r2SCAN with spin–orbit coupling gives free holes in ScAlSe3 (space group Ama2) a Seebeck coefficient α for a doping density of 1e+18/cm³ at 600 K of 560 μV/K, a Seebeck coefficient α for a doping density of 1e+19/cm³ at 600 K of 363 μV/K, a Seebeck coefficient α for a doping density of 1e+20/cm³ at 600 K of 175 μV/K and a Seebeck coefficient α for a doping density of 1e+21/cm³ at 600 K of 60 μV/K.

r2SCAN with spin–orbit coupling gives negative charge carriers (e⁻) in ZnWO4 (space group P2/c) a Seebeck coefficient α for a doping density of 1e+18/cm³ at 600 K of -662 μV/K, a Seebeck coefficient α for a doping density of 1e+19/cm³ at 600 K of -464 μV/K, a Seebeck coefficient α for a doping density of 1e+20/cm³ at 600 K of -272 μV/K and a Seebeck coefficient α for a doping density of 1e+21/cm³ at 600 K of -115 μV/K.

HSE06 with spin–orbit coupling predicts that free holes in ScSiTe3 (space group P-31m) has a Seebeck coefficient α for a doping density of 1e+18/cm³ at 600 K of 544 μV/K, a Seebeck coefficient α for a doping density of 1e+19/cm³ at 600 K of 349 μV/K, a Seebeck coefficient α for a doping density of 1e+20/cm³ at 600 K of 174 μV/K and a Seebeck coefficient α for a doping density of 1e+21/cm³ at 600 K of 54 μV/K.

HSE06 with spin–orbit coupling gives electrons in CdAs2 (space group I4122) a Seebeck coefficient α for a doping density of 1e+18/cm³ at 600 K of -456 μV/K, a Seebeck coefficient α for a doping density of 1e+19/cm³ at 600 K of -265 μV/K and a Seebeck coefficient α for a doping density of 1e+20/cm³ at 600 K of -109 μV/K.

HSE06 with spin–orbit coupling predicts that holes in Pb2HgO2Cl2 (space group C2/m) has a Seebeck coefficient α for a doping density of 1e+18/cm³ at 600 K of 592 μV/K, a Seebeck coefficient α for a doping density of 1e+19/cm³ at 600 K of 395 μV/K, a Seebeck coefficient α for a doping density of 1e+20/cm³ at 600 K of 212 μV/K and a Seebeck coefficient α for a doping density of 1e+21/cm³ at 600 K of 84 μV/K.

HSE06 with spin–orbit coupling gives electrons in ScGaO3 (space group P63/mmc) a Seebeck coefficient α for a doping density of 1e+18/cm³ at 600 K of -461 μV/K, a Seebeck coefficient α for a doping density of 1e+19/cm³ at 600 K of -267 μV/K and a Seebeck coefficient α for a doping density of 1e+20/cm³ at 600 K of -108 μV/K.

r2SCAN with spin–orbit coupling gives free holes in Ca2VO3(AsO4) (space group Cm) a Seebeck coefficient α for a doping density of 1e+18/cm³ at 600 K of 800 μV/K, a Seebeck coefficient α for a doping density of 1e+19/cm³ at 600 K of 601 μV/K, a Seebeck coefficient α for a doping density of 1e+20/cm³ at 600 K of 404 μV/K and a Seebeck coefficient α for a doping density of 1e+21/cm³ at 600 K of 217 μV/K.

HSE06 with spin–orbit coupling predicts that electrons in ZnO2 (space group Pa-3) has a Seebeck coefficient α for a doping density of 1e+18/cm³ at 600 K of -813 μV/K, a Seebeck coefficient α for a doping density of 1e+19/cm³ at 600 K of -615 μV/K, a Seebeck coefficient α for a doping density of 1e+20/cm³ at 600 K of -416 μV/K and a Seebeck coefficient α for a doping density of 1e+21/cm³ at 600 K of -216 μV/K.

r2SCAN with spin–orbit coupling predicts that negative charge carriers (e⁻) in PbSb2O6-type CaSb2O6 (space group P-31m) has a Seebeck coefficient α for a doping density of 1e+18/cm³ at 600 K of -473 μV/K, a Seebeck coefficient α for a doping density of 1e+19/cm³ at 600 K of -278 μV/K and a Seebeck coefficient α for a doping density of 1e+20/cm³ at 600 K of -110 μV/K.

HSE06 with spin–orbit coupling gives free holes in Ba2Y2O5 (space group C2/m) a Seebeck coefficient α for a doping density of 1e+18/cm³ at 600 K of 697 μV/K, a Seebeck coefficient α for a doping density of 1e+19/cm³ at 600 K of 499 μV/K, a Seebeck coefficient α for a doping density of 1e+20/cm³ at 600 K of 303 μV/K and a Seebeck coefficient α for a doping density of 1e+21/cm³ at 600 K of 126 μV/K.

r2SCAN with spin–orbit coupling predicts that free holes in ordered Cd0.5Zn0.5S (space group Pmc21) has a Seebeck coefficient α for a doping density of 1e+18/cm³ at 600 K of 648 μV/K, a Seebeck coefficient α for a doping density of 1e+19/cm³ at 600 K of 451 μV/K, a Seebeck coefficient α for a doping density of 1e+20/cm³ at 600 K of 266 μV/K and a Seebeck coefficient α for a doping density of 1e+21/cm³ at 600 K of 120 μV/K.

HSE06 with spin–orbit coupling predicts that free holes in alpha-PbF2 (space group Pnma) has a Seebeck coefficient α for a doping density of 1e+18/cm³ at 600 K of 742 μV/K, a Seebeck coefficient α for a doping density of 1e+19/cm³ at 600 K of 544 μV/K, a Seebeck coefficient α for a doping density of 1e+20/cm³ at 600 K of 349 μV/K and a Seebeck coefficient α for a doping density of 1e+21/cm³ at 600 K of 174 μV/K.

r2SCAN with spin–orbit coupling gives free holes in clinopyroxene MgGeO3 a Seebeck coefficient α for a doping density of 1e+18/cm³ at 600 K of 753 μV/K, a Seebeck coefficient α for a doping density of 1e+19/cm³ at 600 K of 555 μV/K, a Seebeck coefficient α for a doping density of 1e+20/cm³ at 600 K of 358 μV/K and a Seebeck coefficient α for a doping density of 1e+21/cm³ at 600 K of 173 μV/K.

r2SCAN with spin–orbit coupling predicts that negative charge carriers (e⁻) in ZnPdTeO6 (space group P-31c) has a Seebeck coefficient α for a doping density of 1e+18/cm³ at 600 K of -761 μV/K, a Seebeck coefficient α for a doping density of 1e+19/cm³ at 600 K of -563 μV/K, a Seebeck coefficient α for a doping density of 1e+20/cm³ at 600 K of -365 μV/K and a Seebeck coefficient α for a doping density of 1e+21/cm³ at 600 K of -174 μV/K.

HSE06 with spin–orbit coupling gives free holes in Ba2CuO2F (space group R-3m) (remark: The holes are so heavy that they may hop rather than move in bands, which the calculation assumes) a Seebeck coefficient α for a doping density of 1e+18/cm³ at 600 K of 882 μV/K, a Seebeck coefficient α for a doping density of 1e+19/cm³ at 600 K of 683 μV/K, a Seebeck coefficient α for a doping density of 1e+20/cm³ at 600 K of 485 μV/K and a Seebeck coefficient α for a doping density of 1e+21/cm³ at 600 K of 285 μV/K.

HSE06 with spin–orbit coupling gives free holes in ordered SiTe1.5S0.5 (space group Cm) a Seebeck coefficient α for a doping density of 1e+18/cm³ at 600 K of 705 μV/K, a Seebeck coefficient α for a doping density of 1e+19/cm³ at 600 K of 507 μV/K, a Seebeck coefficient α for a doping density of 1e+20/cm³ at 600 K of 310 μV/K and a Seebeck coefficient α for a doping density of 1e+21/cm³ at 600 K of 124 μV/K.

HSE06 with spin–orbit coupling gives negative charge carriers (e⁻) in Ba2SeO5 (space group I4mm) a Seebeck coefficient α for a doping density of 1e+18/cm³ at 600 K of -527 μV/K, a Seebeck coefficient α for a doping density of 1e+19/cm³ at 600 K of -331 μV/K, a Seebeck coefficient α for a doping density of 1e+20/cm³ at 600 K of -151 μV/K and a Seebeck coefficient α for a doping density of 1e+21/cm³ at 600 K of -44 μV/K.

HSE06 with spin–orbit coupling gives free holes in LiSrAlF6 (space group P-31c) (remark: The holes are so heavy that they may hop rather than move in bands, which the calculation assumes) a Seebeck coefficient α for a doping density of 1e+18/cm³ at 600 K of 934 μV/K, a Seebeck coefficient α for a doping density of 1e+19/cm³ at 600 K of 736 μV/K, a Seebeck coefficient α for a doping density of 1e+20/cm³ at 600 K of 538 μV/K and a Seebeck coefficient α for a doping density of 1e+21/cm³ at 600 K of 340 μV/K.

r2SCAN with spin–orbit coupling predicts that holes in Ruddlesden–Popper Sr3Ti2O7 (space group I4/mmm) has a Seebeck coefficient α for a doping density of 1e+18/cm³ at 600 K of 789 μV/K, a Seebeck coefficient α for a doping density of 1e+19/cm³ at 600 K of 591 μV/K, a Seebeck coefficient α for a doping density of 1e+20/cm³ at 600 K of 395 μV/K and a Seebeck coefficient α for a doping density of 1e+21/cm³ at 600 K of 220 μV/K.

r2SCAN with spin–orbit coupling predicts that electrons in RbGaH2AsO4F3 (space group C2/c) has a Seebeck coefficient α for a doping density of 1e+18/cm³ at 600 K of -507 μV/K, a Seebeck coefficient α for a doping density of 1e+19/cm³ at 600 K of -311 μV/K and a Seebeck coefficient α for a doping density of 1e+20/cm³ at 600 K of -134 μV/K.

HSE06 with spin–orbit coupling predicts that holes in cubic BaZrO3 (space group Pm-3m) has a Seebeck coefficient α for a doping density of 1e+18/cm³ at 600 K of 811 μV/K, a Seebeck coefficient α for a doping density of 1e+19/cm³ at 600 K of 613 μV/K, a Seebeck coefficient α for a doping density of 1e+20/cm³ at 600 K of 415 μV/K and a Seebeck coefficient α for a doping density of 1e+21/cm³ at 600 K of 219 μV/K.

r2SCAN with spin–orbit coupling gives free holes in BaGa2GeSe6 (space group P1) a Seebeck coefficient α for a doping density of 1e+18/cm³ at 600 K of 704 μV/K, a Seebeck coefficient α for a doping density of 1e+19/cm³ at 600 K of 506 μV/K, a Seebeck coefficient α for a doping density of 1e+20/cm³ at 600 K of 314 μV/K and a Seebeck coefficient α for a doping density of 1e+21/cm³ at 600 K of 143 μV/K.

r2SCAN with spin–orbit coupling predicts that negative charge carriers (e⁻) in chalcopyrite AgAlS2 has a Seebeck coefficient α for a doping density of 1e+18/cm³ at 600 K of -404 μV/K, a Seebeck coefficient α for a doping density of 1e+19/cm³ at 600 K of -214 μV/K and a Seebeck coefficient α for a doping density of 1e+20/cm³ at 600 K of -71 μV/K.

HSE06 with spin–orbit coupling gives free holes in ordered Cd0.2Zn0.8Se (space group R3m) a Seebeck coefficient α for a doping density of 1e+18/cm³ at 600 K of 521 μV/K, a Seebeck coefficient α for a doping density of 1e+19/cm³ at 600 K of 325 μV/K, a Seebeck coefficient α for a doping density of 1e+20/cm³ at 600 K of 150 μV/K and a Seebeck coefficient α for a doping density of 1e+21/cm³ at 600 K of 62 μV/K.

HSE06 with spin–orbit coupling predicts that free holes in NH4Ge3O4(BO4) (space group P-1) (remark: The holes are so heavy that they may hop rather than move in bands, which the calculation assumes) has a Seebeck coefficient α for a doping density of 1e+18/cm³ at 600 K of 773 μV/K, a Seebeck coefficient α for a doping density of 1e+19/cm³ at 600 K of 575 μV/K, a Seebeck coefficient α for a doping density of 1e+20/cm³ at 600 K of 376 μV/K and a Seebeck coefficient α for a doping density of 1e+21/cm³ at 600 K of 172 μV/K.

HSE06 with spin–orbit coupling gives free holes in beta2-Na2ThF6 a Seebeck coefficient α for a doping density of 1e+18/cm³ at 600 K of 813 μV/K, a Seebeck coefficient α for a doping density of 1e+19/cm³ at 600 K of 614 μV/K, a Seebeck coefficient α for a doping density of 1e+20/cm³ at 600 K of 416 μV/K and a Seebeck coefficient α for a doping density of 1e+21/cm³ at 600 K of 218 μV/K.

r2SCAN with spin–orbit coupling predicts that negative charge carriers (e⁻) in zinc-blende BP (space group F-43m) has a Seebeck coefficient α for a doping density of 1e+18/cm³ at 600 K of -621 μV/K, a Seebeck coefficient α for a doping density of 1e+19/cm³ at 600 K of -423 μV/K, a Seebeck coefficient α for a doping density of 1e+20/cm³ at 600 K of -231 μV/K and a Seebeck coefficient α for a doping density of 1e+21/cm³ at 600 K of -78 μV/K.

r2SCAN with spin–orbit coupling gives electrons in half-Heusler YNiBi (space group F-43m) (remark: The undoped crystal's own electrons and holes change the coefficient by 10 μV/K or more up to 10¹⁸ per cm³ at 300 K, up to 10²⁰ at 600 K and up to 10²⁰ at 900 K, and the second set's often at heavier doping and lower temperature too. Those values, of which some even have their sign reversed, hang on the gap, and on giving electrons and holes the same relaxation time. HSE06 gives these bands a gap of 0.17 eV) a Seebeck coefficient α for a doping density of 1e+18/cm³ at 600 K of 1 μV/K, a Seebeck coefficient α for a doping density of 1e+19/cm³ at 600 K of -107 μV/K, a Seebeck coefficient α for a doping density of 1e+20/cm³ at 600 K of -277 μV/K and a Seebeck coefficient α for a doping density of 1e+21/cm³ at 600 K of -111 μV/K.

r2SCAN with spin–orbit coupling gives electrons in Cu3N (space group Pm-3m) (remark: The undoped crystal's own electrons and holes change the coefficient by 10 μV/K or more up to 10¹⁸ per cm³ at 300 K, up to 10¹⁹ at 600 K and up to 10²⁰ at 900 K, and the second set's often at heavier doping and lower temperature too. Those values hang on the gap, and on giving electrons and holes the same relaxation time. r2SCAN usually makes a gap too narrow. HSE06 gives these bands a gap of 0.76 eV) a Seebeck coefficient α for a doping density of 1e+18/cm³ at 600 K of -183 μV/K, a Seebeck coefficient α for a doping density of 1e+19/cm³ at 600 K of -225 μV/K, a Seebeck coefficient α for a doping density of 1e+20/cm³ at 600 K of -163 μV/K and a Seebeck coefficient α for a doping density of 1e+21/cm³ at 600 K of -49 μV/K.

HSE06 predicts that negative charge carriers (e⁻) in TmIr3B2 (space group P6/mmm) has a Seebeck coefficient α for a doping density of 1e+18/cm³ at 600 K of -12 μV/K, a Seebeck coefficient α for a doping density of 1e+19/cm³ at 600 K of -12 μV/K, a Seebeck coefficient α for a doping density of 1e+20/cm³ at 600 K of -12 μV/K and a Seebeck coefficient α for a doping density of 1e+21/cm³ at 600 K of -12 μV/K.

HSE06 with spin–orbit coupling gives electrons in calcite CaCO3 (space group R-3c) a Seebeck coefficient α for a doping density of 1e+18/cm³ at 600 K of -742 μV/K, a Seebeck coefficient α for a doping density of 1e+19/cm³ at 600 K of -544 μV/K, a Seebeck coefficient α for a doping density of 1e+20/cm³ at 600 K of -348 μV/K and a Seebeck coefficient α for a doping density of 1e+21/cm³ at 600 K of -175 μV/K.

r2SCAN with spin–orbit coupling gives free holes in BaGeB2Se6 (space group P1) a Seebeck coefficient α for a doping density of 1e+18/cm³ at 600 K of 709 μV/K, a Seebeck coefficient α for a doping density of 1e+19/cm³ at 600 K of 511 μV/K, a Seebeck coefficient α for a doping density of 1e+20/cm³ at 600 K of 316 μV/K and a Seebeck coefficient α for a doping density of 1e+21/cm³ at 600 K of 137 μV/K.